Computed values

formula & symmetry & system & functional & calculated energy band gap [eV] \\
\hline
Heusler ZrCu2Al & Fm-3m & - & WC & 0.00 \\
CaPb2Sn & P4/mmm & - & r2SCAN & 0.00 \\
trigonal Mo$_3$PoTe$_5$ & P31m, trigonal & - & r2SCAN+D4 & 0.39 \\
orthorhombic GeMoO$_5$ & Pmn2$_1$, orthorhombic & under uniaxial strain of +3% in the [010] direction, other dimensions fixed & PBEsol & 0.00 \\